Calculated properties

Task: estimate the HSE06+D3 result for rhombohedral TlBiTe$_{2}$ in R-3m.
Answer: volume of the conventional unit cell (hexagonal axes, Z = 3) 394.8 Å³ and volume per atom 32.90 Å³

Task: estimate the r²SCAN+rVV10 result for Ti4WCo3 in P4/mmm.
Answer: volume of the conventional unit cell 108.5 Å³ and number of atoms in the cell 8

Q: What does optB86b-vdW give for tetragonal Pt$_{4}$Cd$_{3}$Al in I4/mmm?
A: The volume of the conventional unit cell is 264.1 Å³, the number of formula units Z is 2 and the volume per atom is 16.50 Å³.

Task: estimate the r²SCAN+rVV10 result for Ni4AlPSe4 in P63mc.
Answer: volume of the conventional unit cell 692.0 Å³ and number of formula units Z 4

Q: What does DFT-LDA give for hexagonal WRu$_{2}$Co in P-6m2?
A: The volume of the conventional unit cell is 52.33 Å³ and the number of formula units Z is 1.

Q: What does PBE+D3(BJ) give for CdSiN2 in R3m?
A: The volume of the conventional unit cell (hexagonal axes) is 146.4 Å³, the number of atoms in the cell is 12 and the volume per atom is 12.20 Å³.

Task: estimate the r²SCAN result for triclinic Na$_{2}$InAlSeS$_{3}$ in P1.
Answer: volume of the conventional unit cell 202.5 Å³ and number of formula units Z 1

Q: What does PET-OMat-S (machine-learned potential) give for orthorhombic NbW$_{4}$ in Fmmm?
A: The volume of the conventional unit cell (Z = 4) is 330.6 Å³.

Task: estimate the MACE-MPA-0+D3(BJ) (machine-learned potential) result for tetragonal Sr$_{2}$HfTiO$_{6}$ in P4/mmm.
Answer: volume of the conventional unit cell 129.8 Å³ and number of formula units Z 1

Task: estimate the r²SCAN result for monoclinic CsAgIn$_{2}$Te$_{4}$ in C2/c.
Answer: volume of the conventional unit cell 5030 Å³ and number of atoms in the cell 128

Q: What does GGA-PBEsol give for orthorhombic Ti$_{3}$NbN$_{2}$ in Imm2?
A: The volume of the conventional unit cell is 151.3 Å³ and the number of formula units Z is 2.

Task: estimate the r²SCAN result for rhombohedral Zr$_{2}$Mo$_{3}$Cr in R-3m.
Answer: volume of the conventional unit cell (hexagonal axes) 318.8 Å³ and number of atoms in the cell 18

Q: What does r²SCAN give for orthorhombic Zn$_{2}$VN$_{3}$ in Cmc2$_{1}$?
A: The volume of the conventional unit cell is 275.0 Å³, the number of formula units Z is 4 and the volume per atom is 11.46 Å³.

Q: What does GGA-PBEsol give for tetragonal Ni$_{2}$NF in P-4m2?
A: The volume of the conventional unit cell (Z = 1) is 40.04 Å³.

Task: estimate the SevenNet-l3i5 (machine-learned potential) result for tetragonal Fe$_{4}$Co in I4/mmm.
Answer: volume of the conventional unit cell (Z = 2) 118.0 Å³

Task: estimate the r²SCAN result for Ac₃TmP₂N₆ in P-3m1.
Answer: volume of the conventional unit cell (12 atoms) 195.6 Å³ and volume per atom 16.30 Å³

Task: estimate the HSE result for tetragonal Hf$_{3}$AgCu$_{2}$ in P4/mmm.
Answer: volume of the conventional unit cell 108.0 Å³ and number of formula units Z 1

Q: What does r²SCAN give for BaVSeS2 in Amm2?
A: The volume of the conventional unit cell is 469.4 Å³ and the number of formula units Z is 4.

Task: estimate the DFT-LDA result for monoclinic W$_{3}$ZrSi$_{5}$ in Cm.
Answer: volume of the conventional unit cell 262.9 Å³, number of formula units Z 2 and volume per atom 14.60 Å³

Q: What does GGA-PBEsol give for trigonal GaScN$_{2}$ in P3m1?
A: The volume of the conventional unit cell (4 atoms) is 51.02 Å³.

Q: What does HSE12 give for hexagonal IrPd in P-6m2?
A: The volume of the conventional unit cell (2 atoms) is 28.58 Å³.

Task: estimate the r²SCAN+rVV10 result for orthorhombic Ca$_{5}$Sn$_{2}$As$_{6}$ in Pbam.
Answer: volume of the conventional unit cell (Z = 2) 660.9 Å³ and volume per atom 25.42 Å³

Q: What does DFT-LDA give for tetragonal AsF$_{5}$ in I4/m?
A: The volume of the conventional unit cell is 142.0 Å³, the number of atoms in the cell is 12 and the volume per atom is 11.83 Å³.

Q: What does HSE give for orthorhombic CsPH$_{2}$ in Imm2?
A: The volume of the conventional unit cell is 218.4 Å³, the number of formula units Z is 2 and the volume per atom is 27.30 Å³.